DFT results

amorphous La2Hf2O7, F on O's site, mean over sites
functional: HSE06
remark: this method failed its lab check; a learned potential made the glass; only 1 of 6 sites gave a value
effective correlation energy U (charge 0): -0.49 eV

Al0.4O0.6 glass, In substitutional on Al, site-averaged
functional: HSE06
remark: this method failed its lab check; a learned potential made the glass
effective correlation energy U (charge -1): -1.16 eV